Calculated properties

Crystal	Functional	ρλ [10⁻¹⁶ Ω m²]	(ρλ)_min (best transport axis) [10⁻¹⁶ Ω m²]	ρλ along the worst axis [10⁻¹⁶ Ω m²]	Current spin polarisation (positive for majority spin) [%]
Ti2TlC MAX phase	DFT (r2SCAN)	20.9	15.2	83.7	0.00